{"formula": "monoclinic Bi3Te2S2", "sg": "No. 12", "xc": "PET-MAD-S 1.6 (machine-learned potential)", "remark": "doubtful: it relaxed to a cell whose proportions differ from the given one's by over 8%", "unit cell volume [Å³]": 470.7, "number of atoms in the cell": 14}